Calculated properties

Calculations on the 99Ru Mössbauer spectrum of La2MgRuO6 (R-3) with r2SCAN yield an isomeric shift of ruthenium referred to Ru metal of -0.22 mm/s, a Ru Mössbauer quadrupole coupling constant e²qQ of -1.36 mm/s, an electric field gradient V_zz at Ru of -17.6 ×10²¹ V/m² and an asymmetry parameter η of the Ru EFG tensor of 0.00.

With r2SCAN, we obtain for the 99Ru Mössbauer spectrum of NbCo2Ru (P4/mmm) an isomeric shift of ruthenium referred to Ru metal of 0.03 mm/s, a Ru Mössbauer quadrupole coupling constant e²qQ of -0.10 mm/s, an electric field gradient V_zz at Ru of -1.23 ×10²¹ V/m² and an asymmetry parameter η of the Ru EFG tensor of 0.00.

Calculations on the 99Ru Mössbauer spectrum of ScRuPtAl (Pmmm) with r2SCAN yield an isomeric shift of ruthenium referred to Ru metal of -0.44 mm/s, a Ru Mössbauer quadrupole coupling constant e²qQ of 0.38 mm/s, an electric field gradient V_zz at Ru of 4.92 ×10²¹ V/m² and an asymmetry parameter η of the Ru EFG tensor of 0.90.

Calculations on the 99Ru Mössbauer effect in TlRu(SO4)2 (#12) with r2SCAN yield an isomeric shift of ruthenium referred to Ru metal of -0.72 mm/s, a Ru Mössbauer quadrupole coupling constant e²qQ of -1.27 mm/s, an electric field gradient V_zz at Ru of -16.4 ×10²¹ V/m² and an asymmetry parameter η of the Ru EFG tensor of 0.64.